Calculated properties

Ag2MoO2F4 (C2/m) by r2SCAN+rVV10 => electron density-of-states effective mass 7.1 m₀, NC (300 K) 4.8e+20 cm⁻³, energy separation to the next conduction band 1.30 eV, mh 1.5 m₀, m*_DOS,h 5.1 m₀, effective density of states in the valence band at room temperature 2.9e+20 cm⁻³
CdMn2Cl6 (P-31m) by r2SCAN+U+rVV10 => electron density-of-states effective mass 0.59 m₀, NC (300 K) 1.1e+19 cm⁻³, energy distance to the next-lowest conduction band with the same spin orientation 0.40 eV, mh 5.5 m₀, m*_DOS,h 11 m₀, effective density of states in the valence band at room temperature 9.3e+20 cm⁻³
titanium dioxide (P3_121) by DFT (r2SCAN) => electron density-of-states effective mass 1.8 m₀, NC (300 K) 5.9e+19 cm⁻³, energy separation to the next conduction band 0.17 eV, mh 2.9 m₀, m*_DOS,h 7.6 m₀, effective density of states in the valence band at room temperature 5.3e+20 cm⁻³; vs experiment: TiO2 (anatase, I41/amd): hole mass 0.8 m_e
InMo4Se8 (F-43m) by DFT (r2SCAN) => electron density-of-states effective mass 9.0 m₀, NC (300 K) 6.7e+20 cm⁻³, energy distance to the next-lowest conduction band with the same spin orientation 0.70 eV, exchange splitting between the conduction band minima of the two spin channels 0.62 eV, mh 7.8 m₀, m*_DOS,h 7.8 m₀
C9H21O4P (P6_3) by r2SCAN+rVV10 => electron density-of-states effective mass 8.0 m₀, NC (300 K) 5.7e+20 cm⁻³, energy separation to the next conduction band 0.27 eV, mh 5.0 m₀, m*_DOS,h 10 m₀, effective density of states in the valence band at room temperature 8.1e+20 cm⁻³
Rb3GaS3 (C2/m) by r2SCAN+rVV10 => electron density-of-states effective mass 0.34 m₀, NC (300 K) 5e+18 cm⁻³, energy separation to the next conduction band 0.88 eV, mh 6.7 m₀, m*_DOS,h 5.9 m₀, effective density of states in the valence band at room temperature 3.6e+20 cm⁻³
BaB2C2 (I4/mcm) by DFT (r2SCAN) => electron density-of-states effective mass 1.0 m₀, NC (300 K) 2.6e+19 cm⁻³, energy separation to the next conduction band 1.40 eV, mh 0.70 m₀, m*_DOS,h 1.8 m₀, effective density of states in the valence band at room temperature 5.9e+19 cm⁻³
LiCaPaF8 (I-4) by DFT (r2SCAN) => electron density-of-states effective mass 45 m₀, NC (300 K) 7.6e+21 cm⁻³, energy separation to the next conduction band 0.04 eV, mh 12 m₀, m*_DOS,h 23 m₀, effective density of states in the valence band at room temperature 2.8e+21 cm⁻³
KCuNiF6 (Ima2) by r2SCAN+U => electron density-of-states effective mass 4.7 m₀, NC (300 K) 2.6e+20 cm⁻³, energy distance to the next-lowest conduction band with the same spin orientation 0.00 eV, mh 4.2 m₀, m*_DOS,h 7.3 m₀, effective density of states in the valence band at room temperature 5e+20 cm⁻³
TlAsBr4 (C2/c) by r2SCAN+rVV10 => electron density-of-states effective mass 1.4 m₀, NC (300 K) 4e+19 cm⁻³, energy separation to the next conduction band 0.07 eV, mh 0.61 m₀, m*_DOS,h 1.6 m₀, effective density of states in the valence band at room temperature 5.2e+19 cm⁻³
C14H15FN2O2S (P-1) by r2SCAN+rVV10 => electron density-of-states effective mass 6.7 m₀, NC (300 K) 4.4e+20 cm⁻³, energy separation to the next conduction band 0.01 eV, mh 28 m₀, m*_DOS,h 13 m₀, effective density of states in the valence band at room temperature 1.1e+21 cm⁻³
K2Al2Sb2O7 (P-3m1) by DFT (r2SCAN) => electron density-of-states effective mass 1.1 m₀, NC (300 K) 3.1e+19 cm⁻³, energy separation to the next conduction band 1.35 eV, mh 3.2 m₀, m*_DOS,h 7.1 m₀, effective density of states in the valence band at room temperature 4.8e+20 cm⁻³
RbLaSiS4 (Pnma) by r2SCAN+rVV10 => electron density-of-states effective mass 3.5 m₀, NC (300 K) 1.6e+20 cm⁻³, energy separation to the next conduction band 0.00 eV, mh 0.94 m₀, m*_DOS,h 3.3 m₀, effective density of states in the valence band at room temperature 1.5e+20 cm⁻³
BiPuCl6 (R-3) by r2SCAN+rVV10 => electron density-of-states effective mass 4.4 m₀, NC (300 K) 2.3e+20 cm⁻³, energy distance to the next-lowest conduction band with the same spin orientation 0.00 eV, exchange splitting between the conduction band minima of the two spin channels 1.39 eV, m*_DOS,h 22 m₀, effective density of states in the valence band at room temperature 2.7e+21 cm⁻³
BaMnGe2S6 (C2/c) by DFT (r2SCAN) => electron density-of-states effective mass 1.6 m₀, NC (300 K) 5e+19 cm⁻³, energy distance to the next-lowest conduction band with the same spin orientation 0.00 eV, mh 2.9 m₀, m*_DOS,h 2.6 m₀, effective density of states in the valence band at room temperature 1e+20 cm⁻³
SrSiAs2 (C2/c) by r2SCAN+rVV10 => electron density-of-states effective mass 0.45 m₀, NC (300 K) 7.5e+18 cm⁻³, energy separation to the next conduction band 0.18 eV, mh 1.9 m₀, m*_DOS,h 3.9 m₀, effective density of states in the valence band at room temperature 1.9e+20 cm⁻³